r2SCAN+rVV10 with HSE06 band edges predicts that a silver-on-indium antisite (Ag_{In}) in AgInTeS (Cc) (remark: further charges may be stable) has a no. of unpaired electrons for defect charge 0 of 2, a no. of unpaired electrons for defect charge -1 of 1 and a no. of unpaired electrons for defect charge -2 of 0.00.

r2SCAN with HSE06 band edges predicts that hydrogen in an interstitial position (H_{i}) in weberite Ca2Sb2O7 (remark: further charges may be stable) has a no. of unpaired electrons for defect charge +1 of 0.00 and a no. of unpaired electrons for defect charge 0 of 1.

r2SCAN with HSE06 band edges gives Ba vacancy in BaMg(CO3)2 (R-3c) (remark: further charges may be stable) a no. of unpaired electrons for defect charge -1 of 1 and a no. of unpaired electrons for defect charge -2 of 0.00.

r2SCAN with HSE06 band edges gives substitutional beryllium on the boron site (Be_{B}) in Ba2(BO3)Br (P-3m1) (remark: further charges may be stable) a no. of unpaired electrons for defect charge 0 of 1 and a no. of unpaired electrons for defect charge -1 of 0.00.

r2SCAN+rVV10 with HSE06 band edges gives substitutional nitrogen on the selenium site (N_{Se}) in YPSe3S (P-1) (site multiplicity 2, Wyckoff letter i, coordinates 0.12, 0.53, 0.77) a no. of unpaired electrons for defect charge +1 of 0.00, a no. of unpaired electrons for defect charge 0 of 1 and a no. of unpaired electrons for defect charge -1 of 0.00.

r2SCAN+rVV10 with HSE06 band edges gives interstitial Co in 2H-WSe2 (P63/mmc) a no. of unpaired electrons for defect charge +1 of 2, a no. of unpaired electrons for defect charge 0 of 1 and a no. of unpaired electrons for defect charge -1 of 0.00.

r2SCAN with HSE06 band edges predicts that substitutional europium on the calcium site (Eu_{Ca}) in Ca3Ga2P4 (C2/c) (4e site (0, 0.1, 0.25)) has a no. of unpaired electrons for defect charge +1 of 6 and a no. of unpaired electrons for defect charge 0 of 7.

r2SCAN with HSE06 band edges predicts that N vacancy in Ca3HfZr2N6 (C2/m) (site 4i at 0.17 0 0.06) (remark: further charges may be stable) has a no. of unpaired electrons for defect charge +3 of 0.00 and a no. of unpaired electrons for defect charge +2 of 1.

r2SCAN with HSE06 band edges predicts that substitutional nitrogen on the selenium site (N_{Se}) in PtGeSe (Pca21) has a no. of unpaired electrons for defect charge 0 of 1 and a no. of unpaired electrons for defect charge -1 of 0.00.

r2SCAN with HSE06 band edges gives interstitial F in Ca2NF (Fd-3m) a no. of unpaired electrons for defect charge +2 of 1, a no. of unpaired electrons for defect charge +1 of 0.00, a no. of unpaired electrons for defect charge 0 of 1 and a no. of unpaired electrons for defect charge -1 of 0.00.

r2SCAN with HSE06 band edges predicts that a vacancy on the gallium sublattice (V_{Ga}) in SrGa2O4 (P21) (Wyckoff position 2a (0.29, 0.33, 0.81)) has a no. of unpaired electrons for defect charge +3 of 0.00, a no. of unpaired electrons for defect charge +2 of 1, a no. of unpaired electrons for defect charge +1 of 0.00, a no. of unpaired electrons for defect charge 0 of 1, a no. of unpaired electrons for defect charge -1 of 0.00 and a no. of unpaired electrons for defect charge -2 of 1.

r2SCAN with HSE06 band edges gives substitutional zinc on the scandium site (Zn_{Sc}) in MgScGaO4 (Imma) (remark: further charges may be stable) a no. of unpaired electrons for defect charge 0 of 1 and a no. of unpaired electrons for defect charge -1 of 0.00.

r2SCAN with HSE06 band edges gives Li on Mg's site in MgZn7O8 (P3m1) (remark: further charges may be stable) a no. of unpaired electrons for defect charge 0 of 1 and a no. of unpaired electrons for defect charge -1 of 0.00.